First-principles data

| crystal | symmetry | functional | result |
|---|---|---|---|
| AgLaCu | P4/nmm, no. 129 | r2SCAN meta-GGA | unit cell volume 136.1 Å³; number of formula units Z 2; volume per atom 22.68 Å³ |
| HfTiAg | I4mm | DFT (PBEsol) | unit-cell volume (Z = 2) 109.2 Å³ |
| Zr2FeCoNi2GaAl | Pmm2 | DFT (PBEsol) | unit cell volume 109.0 Å³; number of atoms in the cell 8 |
| Zr5AuSb3 | P63/mcm | r2SCAN meta-GGA | unit cell volume (18 atoms) 387.7 Å³ |
| antiperovskite Ba3SnO | Pm-3m, no. 221 | r2SCAN+rVV10 | cell volume V 160.7 Å³; number of formula units Z 1 |
| V2Co3Cu3 | C2/m, no. 12 | DFT (PBE) | unit-cell volume (16 atoms) 184.9 Å³; volume per atom 11.56 Å³ |
| Ca3Co2O5 | C2/m | r2SCAN+U | unit cell volume 240.0 Å³; number of formula units Z 2; volume per atom 12.00 Å³ |
| In2GaN3 | P-3m1, no. 164 | GFN1-xTB (tight binding) | unit cell volume 78.37 Å³; number of atoms in the cell 6 |
| Cs3(OH)3·2H2O | Imm2, no. 44 | r2SCAN+rVV10 | volume of the conventional unit cell 405.3 Å³; number of formula units Z 2 |
| PtAl4 | Ccce, no. 68 | DFT-LDA | cell volume (20 atoms) 340.1 Å³ |
| TaSbO4 | Pnna, no. 52 | HSE06 hybrid DFT | cell volume (24 atoms) 328.6 Å³; volume per atom 13.69 Å³ |
| Ca3Cd2As4 | C2/m, no. 12 | r2SCAN meta-GGA | unit-cell volume 435.7 Å³; number of formula units Z 2 |
| TlInBi2O8 | C2/m, no. 12 | r2SCANh | cell volume V (Z = 2) 377.1 Å³ |
| In6P5As | P3m1 | GFN1-xTB (tight binding) | cell volume 322.1 Å³; number of atoms in the cell 12 |
| W3SiO8 | Immm, no. 71 | r2SCAN meta-GGA | cell volume (Z = 2) 245.0 Å³ |
| BaSrLaTaO6 | R3, no. 146 | MS1 | unit cell volume (hexagonal axes) 475.2 Å³; number of atoms in the cell 30 |
| BaCrFeO4 | Cm, no. 8 | PBE+U | unit cell volume 899.9 Å³; number of atoms in the cell 56; volume per atom 16.07 Å³ |
| Li2(NH3)2AsH | C2 | vdW-DF3-opt2 | unit-cell volume 256.8 Å³; number of formula units Z 2 |
| K2SrZn2Se3S | Cm, no. 8 | SevenNet-0+D3(BJ) (machine-learned potential) | conventional cell volume 480.1 Å³; number of atoms in the cell 18 |
| HfVF6 | Fm-3m | DFT (PBE) | cell volume V 549.8 Å³; number of formula units Z 4 |
| AgAu | P3m1, no. 156 | DFT (PBE) | cell volume (4 atoms) 72.35 Å³ |
| Tl4CdI6 | P4/mnc | optB88-vdW | conventional cell volume (Z = 2) 830.5 Å³; volume per atom 37.75 Å³ |
| NbS3 | P2_1/c, no. 14 | r2SCAN+rVV10 | volume of the conventional unit cell (Z = 8) 614.7 Å³ |
| InGaSe2 | P4/mmm, no. 123 | DFT (PBE) | conventional cell volume 95.18 Å³; number of formula units Z 1 |
| ScAuGa | Imm2 | DFT (PBEsol) | unit cell volume 216.2 Å³; number of atoms in the cell 12 |
| K2NaZn3P3 | P-62m, no. 189 | rev-vdW-DF2 | cell volume V (9 atoms) 208.4 Å³ |
| DyNi2Ge2 | I4/mmm, no. 139 | r2SCAN meta-GGA | conventional cell volume 158.1 Å³; number of formula units Z 2 |
| BaSrAuGe | R3m, no. 160 | r2SCAN+SOC | unit cell volume (hexagonal axes) 458.0 Å³; number of atoms in the cell 12 |
| Ag3In2 | P-3m1, no. 164 | r2SCAN meta-GGA | unit-cell volume 105.6 Å³; number of formula units Z 1; volume per atom 21.13 Å³ |
| MgTl2P2 | P6_3/mmc, no. 194 | DFT (PBEsol) | conventional cell volume 237.2 Å³; number of formula units Z 2 |
| Cs2LiVO4 | I-4, no. 82 | r2SCAN meta-GGA | unit cell volume 288.2 Å³; number of atoms in the cell 16 |
| La3InGa2 | P4/mmm | r2SCAN meta-GGA | cell volume V (6 atoms) 169.1 Å³ |